Simulation summary

| compound | space group | method | unit cell volume [Å³] | number of atoms in the cell | volume per atom [Å³] |
|---|---|---|---|---|---|
| Zr$_{2}$V$_{4}$Mo$_{2}$Si$_{3}$Ge | No. 5 | PBEsol | 359.0 | 24 | 14.96 |